r2SCAN gives BaTlIn2Pb (I-4m2, tetragonal) a unit cell volume of 326.0 Å³, a number of formula units Z of 2 and a volume per atom of 32.60 Å³.

r2SCAN predicts that KNb6Se8 (P-6) has a conventional cell volume (15 atoms) of 312.9 Å³.

r2SCAN predicts that praseodymium dihydride (Fm-3m, cubic) has a volume of the conventional unit cell (12 atoms) of 171.8 Å³ and a volume per atom of 14.32 Å³.

r2SCAN predicts that litidionite (KNaCuSi4O10) has a volume of the conventional unit cell of 455.9 Å³, a number of atoms in the cell of 34 and a volume per atom of 13.41 Å³.